Calculated properties

crystal & symmetry & system & method & electronic heat capacity coefficient γ [mJ/(mol K²)] & lab value \\
\hline
BaNiGa & P-6m2 & - & PBEsol+DMFT & 8.979 & - \\
RbTiBr3 & P63/mmc & -2.4% biaxial strain in the (11-20) plane, other dimensions held & PBEsol+DMFT & 46.615 & - \\
CoCu$_{4}$Ni$_{3}$ & Fmm2, No. 42 & - & PBEsol+DMFT & 113.20 & - \\
Ag$_{2}$IrTi & P4/mmm, No. 123 & - & PBEsol+DMFT & 17.824 & - \\
RhSc$_{2}$Zn$_{3}$ & R$\bar{3}$m, No. 166 & - & PBEsol+DMFT & 11.478 & - \\
GeNiV & I4/mmm, No. 139 & - & PBEsol+DMFT & 8.733 & - \\
Rh & P6$_{3}$/mmc, No. 194 & - & PBEsol+DMFT & 3.924 & Rh (Fm-3m): Sommerfeld coefficient 4.9 mJ/(mol K²) (from 1.2 to 2.0 K data) \\
Al$_{4}$Co$_{2}$Cu & R$\bar{3}$m, No. 166 & - & PBEsol+DMFT & 6.559 & - \\
PPd$_{2}$ & Fm$\bar{3}$m, No. 225 & - & PBEsol+DMFT & 4.440 & - \\
SnTaTi$_{2}$ & Cmcm, No. 63 & - & PBEsol+DMFT & 10.056 & - \\
AgNiSe$_{3}$ & C2/m, No. 12 & (010) facet, 5.8 Å thick & PBEsol+DMFT & 4.600 & - \\
GaNi$_{4}$SbZr$_{2}$ & P$\bar{3}$m1, No. 164 & (10$\bar{1}$0) facet, 3.6 Å thick & PBEsol+DMFT & 20.384 & - \\